First-principles data

Compound; Space group; System; Theory; Electronic heat capacity coefficient [mJ/(mol K²)]
FeCoSi; No. 62; under biaxial strain of +2.4% in the (010) plane; PBEsol+DMFT; 22.086
W2MoC3; Cm; -; PBEsol+DMFT; 2.520
vanadium tetraphosphide (VP4); -; thin film exposing the (001) face, ~8 Å thick; PBEsol+DMFT; 10.470
V4C2AsSe; P-6m2; on the lattice of Ti4C2AsSe; PBEsol+DMFT; 25.832
Fe2Te; No. 63; same cell size and shape as Ni2Te; PBEsol+DMFT; 7.425
Nb2MoCo; No. 123; +1.2% strain applied along the [001] axis; PBEsol+DMFT; 14.936
TaVC2; P4/mmm; -; PBEsol+DMFT; 5.876
VB4; No. 71; -; PBEsol+DMFT; 4.360